DFT results

According to HSE06, ScAlN2 [P4/nmm] has a unit cell volume of 79.62 Å³ and a number of atoms in the cell of 8.

According to r2SCAN, NaLaSb2O7 [Imma, orthorhombic] has a unit cell volume of 574.6 Å³, a number of formula units Z of 4 and a volume per atom of 13.06 Å³.

At the HSE06 level, La2FeAlO6 [I4/m, tetragonal] (remark: not the ground state) shows a conventional cell volume of 228.8 Å³ and a number of formula units Z of 2.

According to r2SCAN, rock-salt lead(II) telluride [Fm-3m, cubic] has a unit cell volume of 279.2 Å³ and a number of atoms in the cell of 8.

According to HSE06, KMg4PAs2 [P4/mmm, tetragonal] has a unit cell volume of 198.2 Å³ and a number of formula units Z of 1.

At the rigid-ion Morse (force field) level, zinc silicate [I-42m, tetragonal] shows a cell volume (Z = 2) of 172.6 Å³ and a volume per atom of 12.33 Å³.

According to r2SCAN, MgSb2S4 [C2/m, monoclinic] has a unit-cell volume of 374.5 Å³ and a number of formula units Z of 2.

At the r2SCAN level, Mg2Ti3Se8 [P213] shows a unit cell volume (Z = 4) of 1235 Å³.

According to r2SCAN, vanadium dioxide(B) [C2/m, monoclinic] has a volume of the unit cell (Z = 8) of 270.5 Å³.

According to r2SCAN, Sr3Pd6As4P2 [Immm, orthorhombic] has a cell volume V of 576.0 Å³, a number of atoms in the cell of 30 and a volume per atom of 19.20 Å³.

According to PBEsol, CuNi5Al2 [I4/mmm] has a unit cell volume (16 atoms) of 176.2 Å³.

According to HSE06, Cs2Rb3KAt6 [Cm] has a conventional cell volume (Z = 2) of 1367 Å³.

According to r2SCAN, SrPtO3 [Imma] has a unit cell volume of 250.3 Å³ and a number of atoms in the cell of 20.

According to vdW-DF-cx, Li5InO4 [C2/m] has a cell volume V of 217.9 Å³ and a number of formula units Z of 2.

At the optB86b-vdW level, galena (lead sulphide) [Fm-3m, cubic] shows a conventional cell volume of 211.1 Å³ and a number of formula units Z of 4.

At the r2SCAN level, LaNi2B2C [I4/mmm] shows a unit cell volume (Z = 2) of 139.6 Å³.

According to vdW-DF3-opt2, HgW18S35 [P3m1, trigonal] has a unit-cell volume (54 atoms) of 968.2 Å³ and a volume per atom of 17.93 Å³.

At the PBE+U level, Li5Mn7O12 [C2, monoclinic] shows a unit-cell volume of 472.3 Å³ and a number of atoms in the cell of 48.

At the r2SCAN+rVV10 level, Ba2N2Te [C2/m] shows a unit cell volume of 275.9 Å³ and a number of formula units Z of 2.

According to r2SCAN, Ca4PtGa [C2/c, monoclinic] has a cell volume V (Z = 4) of 712.1 Å³.

At the MEAM (force field) level, PdNi [P-6m2] shows a unit cell volume (2 atoms) of 26.42 Å³.

At the r2SCAN+D3(BJ) level, W3Se4STe [Cm, monoclinic] shows a unit-cell volume (18 atoms) of 378.1 Å³.

According to r2SCAN, Ag2Al2Se3S [C2, monoclinic] has a cell volume V of 377.9 Å³ and a number of formula units Z of 2.

At the r2SCAN+rVV10 level, SbH3SO4F6 [P-1] shows a unit cell volume (Z = 2) of 344.7 Å³.